{"formula": "ordered Hf₀.₅Zr₀.₅Zn₃", "sg": "P6̄m2, hexagonal", "xc": "r²SCAN", "elastic constant (C11) [GPa]": 145, "elastic constant (C12) [GPa]": 118, "elastic constant (C13) [GPa]": 76.9, "elastic constant (C33) [GPa]": 201, "elastic constant (C44) [GPa]": 51.1}
{"formula": "Ti₅Ru₆Sb", "sg": "Immm, orthorhombic", "xc": "r²SCAN", "elastic constant (C44) [GPa]": 112, "elastic constant (C55) [GPa]": 144, "elastic constant (C66) [GPa]": 112}
{"formula": "CaCrO(PO₄)", "sg": "C2/c, monoclinic", "xc": "r2SCAN+U", "elastic constant (C44) [GPa]": 37.6, "elastic constant (C55) [GPa]": 83.0, "elastic constant (C66) [GPa]": 52.1, "elastic constant (C15) [GPa]": 33.8, "elastic constant (C25) [GPa]": -1.6, "elastic constant (C35) [GPa]": -26.3}
{"formula": "Y6PtTe3Se2", "sg": "C2/m", "xc": "r2SCAN+rVV10", "elastic constant (C11) [GPa]": 144, "elastic constant (C12) [GPa]": 24.1, "elastic constant (C13) [GPa]": 32.0, "elastic constant (C22) [GPa]": 119, "elastic constant (C23) [GPa]": 64.9, "elastic constant (C33) [GPa]": 106}